Simulation summary

With PET-OMAD-S (machine-learned potential), we obtain for Al<sub>2</sub>PAs (space group R3m, #160) a unit cell volume (hexagonal axes) of 259.6 Å³ and a number of formula units Z of 3.

Calculations on W<sub>2</sub>Au<sub>10</sub>ZnPd<sub>3</sub> (space group Amm2, #38) with r2SCAN yield a unit cell volume (Z = 2) of 530.6 Å³.

Calculations on LiMgGaAlPbBi (space group Pm, #6) with r2SCAN yield a volume of the conventional unit cell (24 atoms) of 600.0 Å³.

Calculations on NaSrHfSbO<sub>6</sub> (space group F-43m, #216) with r2SCAN yield a unit cell volume of 519.2 Å³ and a number of formula units Z of 4.

Calculations on Cd<sub>2</sub>SnGeAs<sub>4</sub> (space group I-4, #82) with BEEF-vdW yield a volume of the conventional unit cell of 456.6 Å³ and a number of formula units Z of 2.

With BEEF-vdW, we obtain for VHf<sub>2</sub>Se<sub>6</sub> (space group P-31m, #162) a volume of the conventional unit cell of 232.2 Å³ and a number of atoms in the cell of 9.

With r2SCAN+SOC, we obtain for SrPt2Ag3 (space group P6/mmm) a cell volume V (Z = 1) of 120.9 Å³.

With rMS-RPBEl, we obtain for CaMg<sub>2</sub>CdTe<sub>3</sub>Se (space group Immm, #71) a cell volume (Z = 2) of 445.0 Å³ and a volume per atom of 27.81 Å³.